Calculations on Al3Co2Ag [P4/mmm] with HSE06 yield a unit cell volume of 77.56 Å³ and a number of atoms in the cell of 6. Calculations on Nb2CaKO6 [Cmmm] with GAM yield a cell volume of 260.3 Å³, a number of atoms in the cell of 20 and a volume per atom of 13.02 Å³. Calculations on PbCl2 [P3m1] with LDA yield a conventional cell volume (9 atoms) of 254.3 Å³ and a volume per atom of 28.26 Å³. With r2SCAN+rVV10, we obtain for Nb2Cu3N3S [Pc] a conventional cell volume (Z = 8) of 887.0 Å³. Calculations on NaAlGeSe4 [I-4] with HSEsol yield a unit cell volume of 367.5 Å³, a number of atoms in the cell of 14 and a volume per atom of 26.25 Å³. With r²SCAN, we obtain for ordered LiLuPdSi0.5Ge0.5 [R3m] a unit-cell volume (hexagonal axes, 24 atoms) of 386.7 Å³ and a volume per atom of 16.11 Å³. Calculations on Sc4O4SeS2 [Amm2] with r²SCAN yield a unit cell volume of 319.9 Å³ and a number of atoms in the cell of 22. Calculations on ordered Hf0.25Ti0.75O2 [Cm] with PBEsol yield a cell volume (24 atoms) of 299.3 Å³. With r2SCAN+rVV10+SOC, we obtain for SnHf2 [I4/mcm] a cell volume V (Z = 4) of 261.5 Å³. With PBEsol, we obtain for AgKRbAs [P2_1/m] a volume of the conventional unit cell (8 atoms) of 243.5 Å³. With HSE06, we obtain for CoIr4 [I4/m] a cell volume V of 137.4 Å³, a number of atoms in the cell of 10 and a volume per atom of 13.74 Å³. With SevenNet-0 (machine-learned potential), we obtain for NiCoTiSi2 [I-4m2] a unit cell volume of 128.9 Å³ and a number of atoms in the cell of 10. With r²SCAN, we obtain for PbZn4Te5 [R-3m] a volume of the unit cell (hexagonal axes, 30 atoms) of 763.7 Å³. Calculations on SmNaSe2 [R3m] with r2SCAN+rVV10 yield a volume of the conventional unit cell (hexagonal axes) of 323.5 Å³ and a number of formula units Z of 3. Calculations on Zr4O7Te [Pmm2] with PBEsol yield a cell volume (Z = 1) of 168.7 Å³ and a volume per atom of 14.06 Å³. Calculations on PdNi [Fd-3m] with r²SCAN yield a unit cell volume (96 atoms) of 1237 Å³.